DFT results

At the Boltzmann equation in r²SCAN level, Rb2YbBeI6 (space group Cmc2_1) (temperature: 300) shows an average κL (r2SCAN, 300 K) of 0.22 W/mK, a lattice thermal conductivity along the least conductive direction at 300 K (BTE, r2SCAN) of 0.20 W/mK, a lattice thermal conductivity anisotropy ratio κ_max/κ_min at 300 K (BTE, r2SCAN) of 1.25, an average phonon linewidth-to-frequency ratio at 300 K from the Boltzmann transport equation with r2SCAN of 7.9 % and a fractional contribution of intermode tunnelling to κph at T = 300 K from the phonon Boltzmann equation in r2SCAN of 44 %.

At the r²SCAN+U level, Rb2GaTiCl6 (space group C2/m) shows a ΔHf of -1.81 eV/atom.

At the PET-OMat-S (machine-learned potential) level, TaNbN (space group P4/nmm) shows a GH of 81.66 GPa, an E_VRH of 220.8 GPa, a stiffness matrix element C11 of 372.3 GPa, a stiffness matrix element C12 of 196.7 GPa, a stiffness matrix element C13 of 201.8 GPa and a stiffness matrix element C33 of 301.4 GPa.

According to r²SCAN+rVV10, tin(II) monofluorophosphate (space group P-3) has a highest Γ-point phonon frequency without LO–TO splitting of 1084 cm⁻¹, a dominant Raman peak position (120–400 cm⁻¹ window) of 355 cm⁻¹, a Raman efficiency of the most intense line between 120 and 400 cm⁻¹ of 108.2 10⁻⁹ per cm and steradian, a total Raman scattering efficiency in the 120–400 cm⁻¹ range (excluding LO modes) of 172.9 10⁻⁹ per cm and steradian and an integrated intensity of the strongest Raman peak between 120 and 400 cm⁻¹ relative to the whole spectrum of 18 %.